{"compound": "BeZn4S3Te2", "space_group": "R3m", "system": "-2% biaxial strain in the (10-10) plane", "method": "r²SCAN+D3(BJ)-ATM", "calculated smallest direct gap [eV]": 0.913}
{"compound": "potassium plutonium bromide K2PuBr6", "space_group": "C2/m", "method": "r²SCAN+U", "formation energy [eV per atom]": -1.81}
{"compound": "BaSr2As4", "space_group": "Fdd2", "method": "HSE06+SOC", "undoped conductivity over relaxation time (a, 600 K) [×10¹⁸ per Ω m s]": 0.00041, "undoped conductivity over relaxation time (a, 900 K) [×10¹⁸ per Ω m s]": 0.024, "undoped conductivity over relaxation time (b, 600 K) [×10¹⁸ per Ω m s]": 7.3e-05, "undoped conductivity over relaxation time (b, 900 K) [×10¹⁸ per Ω m s]": 0.0049, "undoped conductivity over relaxation time (c, 600 K) [×10¹⁸ per Ω m s]": 0.00012, "undoped conductivity over relaxation time (c, 900 K) [×10¹⁸ per Ω m s]": 0.0083}
{"compound": "ScMo", "space_group": "Imma", "method": "r2SCAN meta-GGA", "states at the Fermi level [per eV per atom]": 0.98}
{"compound": "Sr(ClO3)2", "space_group": "Fdd2", "method": "HSE06 hybrid DFT", "electronic permittivity": 2.50, "refractive index": 1.58, "birefringence": 0.053, "reflectance below the gap": 0.050, "electronic polarisability [Å³ per formula unit]": 10.8}
{"compound": "Fr2MnI2Cl4", "space_group": "I4/mmm", "method": "r²SCAN+SOC", "net magnetic moment [μB per atom]": 0.35}
{"compound": "CaFe2O4", "space_group": "Cmcm", "method": "r²SCAN+U", "field gradient Vzz (Ca) [×10²¹ V/m²]": 2.48, "field gradient's asymmetry (Ca)": 0.07, "quadrupole coupling size (Ca) [MHz]": 2.45, "highest NQR line (Ca) [MHz]": 0.524, "field gradient Vzz (Fe) [×10²¹ V/m²]": -6.36, "field gradient's asymmetry (Fe)": 0.43}
{"compound": "C10H15N3OS", "space_group": "P-1", "method": "r²SCAN+rVV10", "distance to the next valence band [eV]": 0.10}
{"compound": "HfMoZrCN2", "space_group": "Cmcm", "system": "at 16 GPa", "method": "optB88-vdW", "calculated band gap [eV]": 0.00}
{"compound": "LiCd2IO6", "space_group": "R-3", "method": "r2SCAN meta-GGA", "mean Bader basin volume (Li) [Å³]": 3.1, "mean Bader basin volume (Cd) [Å³]": 14.4, "mean Bader basin volume (I) [Å³]": 8.2, "mean Bader basin volume (O) [Å³]": 12.7}
{"compound": "film of BaTe3(001) (P-421m) on Al2O3(100) (C2/m)", "method": "r²SCAN+rVV10", "work of separation [J/m²]": 0.20, "shortest distance across [Å]": 3.28, "interface dipole [eV]": -0.45}
{"compound": "Pt5Al3 intermetallic", "space_group": "Cmmm", "method": "MACE-MPA-0 (machine-learned potential)", "volume [Å³ per atom]": 14.8}
{"compound": "LaCu2Zn3", "space_group": "P6/mmm", "method": "r2SCAN meta-GGA", "bulk modulus [GPa]": 93}
{"compound": "KGdTeSe", "space_group": "R3m", "method": "r²SCAN+rVV10", "mean spins with what they induce (Gd) [μB]": 7}
{"compound": "ε-In2S3", "system": "In monovacancy", "method": "r²SCAN with HSE06 band edges", "zero phonon line (electron capture at charge +3) [eV]": 0.73, "relaxation energy (electron capture at charge +3) [eV]": 1.34, "mean phonon energy (electron capture at charge +3) [meV]": 17, "lower bound on the Huang Rhys factor (electron capture at charge +3)": 79.3, "classical barrier to nonradiative capture (electron capture at charge +3) [eV]": 0.07}
{"compound": "inverse spinel Zn2SnO4", "space_group": "P4122", "method": "HSE06 hybrid DFT", "volume [Å³ per atom]": 11.6}
{"compound": "C14H10ClN3S", "space_group": "P-1", "method": "r²SCAN+rVV10", "elastic constant (C44) [GPa]": 4.5, "elastic constant (C55) [GPa]": 6.1, "elastic constant (C66) [GPa]": 6.1, "elastic constant (C14) [GPa]": 1.4, "elastic constant (C15) [GPa]": -1.6, "elastic constant (C16) [GPa]": -1.4}
{"compound": "AuSbSe", "space_group": "Cm", "system": "at 300 K", "method": "r²SCAN+rVV10", "frequency below which heat is carried (50%) [cm-1]": 40, "frequency below which heat is carried (90%) [cm-1]": 68}
{"compound": "scheelite-type NH4ReO4", "space_group": "I41/a", "method": "r²SCAN+rVV10", "nearest neighbours (N–H) [Å]": 1.03, "nearest neighbours (Re–O) [Å]": 1.73}
{"compound": "molybdenum zinc aluminum carbide Mo4ZnAlC2", "space_group": "P-6m2", "method": "r2SCAN meta-GGA", "quadrupole coupling size (Al) [MHz]": 13.8, "highest NQR line (Al) [MHz]": 4.15, "field gradient Vzz (C) [×10²¹ V/m²]": -0.02}
{"compound": "Co2IrSn intermetallic", "space_group": "P21/m", "method": "r2SCAN meta-GGA", "largest atomic moment [μB]": 1.99, "magnetisation [T]": 0.00, "size of the spin polarisation at Fermi level [%]": 0.00, "lead of parallel spins over the best other order [meV per magnetic atom]": -9}
{"compound": "MnAuSi2", "space_group": "Amm2", "method": "r2SCAN meta-GGA", "density [g/cm³]": 8.49, "energy above competing phases [meV/atom]": 242, "cohesive energy [eV/atom]": 3.96, "states at Fermi level [per eV per atom]": 0.36}
{"compound": "PtSi3As2", "space_group": "P1", "system": "interstitial H, in the growth that favours it most", "method": "r²SCAN with HSE06 band edges", "formation energy with Fermi level in mid gap [eV]": 1.16}
{"compound": "thortveitite-type Mn2P2O7", "lab value": "refractive index = 1.695 (at 589 nm)", "method": "HSE06 hybrid DFT", "electronic permittivity": 2.90, "refractive index": 1.70, "birefringence": 0.026, "reflectance below the gap": 0.068, "electronic polarisability [Å³ per formula unit]": 11.7}